Computed values

GeSiON$_2$ (space group No. 4) (calculated at 600 K) was studied in r2SCAN, where its frequency at which the normalised accumulated lattice thermal conductivity for 100 nm crystallites reaches 50% equals 115 cm^-1 and its frequency at which the normalised accumulated lattice thermal conductivity for 100 nm crystallites reaches 90% equals 245 cm^-1.

Within r2SCAN+rVV10, melt-quenched amorphous Hf$_{23.6}$Y$_{7.8}$Lu$_{3.9}$O$_{64.7}$ (remark: a learned potential made the glass) is found to have a volumetric mass density of 8.573 g/cm³, an E of 142.095 GPa, a mean cation coordination number of 6.463, a mean bond length of 2.166 Å and an energy of formation of -3.783 eV/atom.

Within r2SCAN, Nb$_4$Ge$_2$C (space group No. 55) is found to have a σ$_{abs}$/V for a small spherical nanoparticle in water at λ = 400–700 nm of 11 μm²/μm³ and a σ$_{abs}$/V for a small spherical nanoparticle in water at λ = 700–1350 nm of 4.6 μm²/μm³.

Within r2SCAN+U, Bi$_2$MgMnO$_6$ (space group No. 14) is found to have a formation enthalpy of -1.87 eV/atom.

The (001) surface of Zn2SnSiAs4 (space group I-4) (ending in half a plane of As over ZnSi, from the bulk band edges) was studied in HSE06, where its E$_{vac}$ − E$_{CBM}$ equals 4.22 eV.

Within r2SCAN+rVV10, KNpS$_3$ (space group No. 221) is found to have a μ_0M_s of 0.17 T and a spin polarisation P(E$_F$) of 100 %.

In$_2$AsP (001) with a Na overlayer was studied in r2SCAN with HSE06 band edges (remark: this method failed a lab check: a barrier's change between two contacts on one III–V crystal; this method failed a lab check: a barrier's change between two nitrides or other such compounds on Si or Ge), where its n-type Schottky barrier equals -0.289 eV and its p-type Schottky barrier equals 1.04 eV.

Within optB86b-vdW, Ba2PbUO6 (space group Fm-3m) is found to have a hole conductivity effective mass (directional harmonic mean) of 1.767 m0.

MgPd$_2$In$_3$ (space group No. 63) was studied in r2SCAN, where its modulus of rigidity equals 39.7 GPa, its E equals 101 GPa, its Poisson coefficient equals 0.27, its ρ$_{calc}$ equals 7.76 g/cm³, its K equals 72.1 GPa and its universal anisotropic index equals 0.37.

Within r2SCAN, BaErF5 (space group C2/c) is found to have a DOS effective mass m$_d$* of the conduction band of 0.67 m0, a conduction band effective density of states N$_c$ at 300 K of 1.4e+19 cm⁻³, a splitting between the lowest and second-lowest conduction bands of 0.45 eV, an effective mass of holes of 6.4 m0, a hole DOS mass m$_{dh}$ of 5.5 m0 and a valence band effective density of states N$_v$ at 300 K of 3.3e+20 cm⁻³.

Within r2SCAN with hybrid band edges, amorphous Al0.5Ba0.5O1.07N0.12 on GaN (remark: a learned potential made the glass) is found to have a valence-band offset ΔE$_v$ (barrier for holes) of -0.297 eV.

Ag$_2$AuSb (space group No. 123) was studied in r2SCAN, where its Im ε$_{inter}$ at ħω = 3 eV equals 9.3 and its Im ε$_{inter}$ at ħω = 5 eV equals 5.6.

Within r2SCAN, Ag2Se (space group Cmcm) is found to have a DOS at the Fermi level of 0.098 per eV per atom.

LaFeZnAl$_2$ (space group No. 123) was studied in r2SCAN, where its nearest-neighbour bond length d(Fe–Al) equals 2.30 Å, its nearest-neighbour bond length d(Fe–Zn) equals 2.35 Å and its nearest-neighbour bond length d(La–Zn) equals 3.25 Å.

Within r2SCAN, MgMn2Pt9 (space group P4/mmm) is found to have a Fermi-level density of states g(E$_F$) in the presence of SOC of 0.79 per eV per atom and a cohesive energy per atom with spin-orbit coupling (SOC) of 5.07 eV/atom.

Within r2SCAN, Cu$_2$GaBS$_4$ (space group No. 82) is found to have a ρ$_{calc}$ of 4.29 g/cm³, an energy above the convex hull of competing phases of 9 meV/atom and an energy of cohesion of 4.13 eV/atom.

Within r2SCAN+U, BaYCuCoO$_5$ (space group No. 129) is found to have a net spin moment of 0.00 μB per atom.

Within r2SCAN, SrCa$_4$Ag$_2$ (space group No. 11) is found to have a plasma frequency of 2.88 eV, an rms electron group velocity at E$_F$ of 3.61 ×10⁵ m/s, a ρ$_{0λ}$ product of 23.2 ×10⁻¹⁶ Ω m², a minimum plasma frequency of 2.73 eV, a ħω_p (max) of 2.99 eV and a resistivity scaling figure of merit ρλ for the best axis of 22.5 ×10⁻¹⁶ Ω m².

V2Co3Ga2 (space group R-3m) was studied in r2SCAN, where its cell volume per atom equals 12.8 A^3/atom.

AlW$_3$O$_8$ (space group No. 2) was studied in r2SCAN+U, where its Pugh's ratio B/G equals 2.13, its longitudinal wave velocity equals 6.31 km/s, its shear sound velocity equals 3.39 km/s, its Debye sound velocity v$_D$ equals 3.78 km/s, its Debye temperature (Θ$_D$) equals 511 K and its minimum lattice thermal conductivity equals 1.5 W/(m K).

Within r2SCAN+rVV10, RbEuBi (space group No. 129) is found to have an ab-plane effective electron mass of 0.28 m0 and an electron effective mass along c of 0.36 m0.

Within r2SCAN, Zn$_3$CoTaN$_4$ (space group No. 62) is found to have a cell volume per atom of 13.2 A^3/atom.

Within PBEsol, NaVCl6 (space group R-3) is found to have a formation enthalpy of -1.21 eV/atom.

PdUCl6 (space group C2/m) was studied in r2SCAN+rVV10, where its electron effective mass along c equals 0.88 m0.

Within PET-OMat-S (machine-learned potential), Nb$_2$W$_4$C$_3$N$_3$ (space group No. 156) is found to have a C44 of 165.8 GPa, a Poisson's ratio (Hill) of 0.254, a polycrystalline longitudinal elastic wave velocity v$_l$ of 6.892 km/s, a shear sound speed (polycrystalline) of 3.957 km/s and an elastic Debye temperature θ$_D$ of 592.0 K.

Within r2SCAN, MgAu3 (space group P63/mmc) is found to have a mean atoms-in-molecules (AIM) basin volume for Mg of 5.6 Å³ and a mean atoms-in-molecules (AIM) basin volume for Au of 21.2 Å³.

As measured, ZnIn2Se4 (tetragonal) has a density of 5.36 g/cm³ (directly measured). ZnIn$_2$Se$_4$ (space group No. 227) was studied in r2SCAN+rVV10, where its distance to the convex hull equals 27 meV/atom, its energy of cohesion equals 3.25 eV/atom and its ρ$_{calc}$ equals 5.90 g/cm³.

Within r2SCAN, MgScN (space group P42/mmc) is found to have a formation enthalpy of -1.18 eV/atom.

Cd$_2$NbSbO$_7$ (space group No. 91) was studied in HSE06, where its theoretical bandgap energy equals 3.63 eV.

Within r2SCAN+rVV10, Ni(111) on TeO2(101) (paratellurite structure) (remark: this method failed its lab check) is found to have a work of interfacial separation per unit area of 1.39 J m⁻², a min(W$_{sep}$, 2γ_metal) of 1.39 J m⁻² and an angle of contact of 116 degrees.

Within r2SCAN+SOC, electrons in Cu3Mg2SbO6 (space group R-3c) is found to have a (PF/τ)_max (300 K) of 3.4 ×10¹⁰ W/(m K² s), a (PF/τ)_max (600 K) of 9.7 ×10¹⁰ W/(m K² s) and a (PF/τ)_max (900 K) of 16 ×10¹⁰ W/(m K² s).

Within HSE06, a missing Sb atom ($\mathrm{v_{Sb}}$) in Sr$_2$MgBiSb (space group No. 36) is found to have a transition level ε(1+/2+) measured from the VBM of 0.35 eV, a transition level ε(1+/2+) measured down from the CBM of 0.83 eV, a transition level ε(0/1+) measured from the VBM of 1.16 eV and a transition level ε(0/1+) measured down from the CBM of 0.02 eV.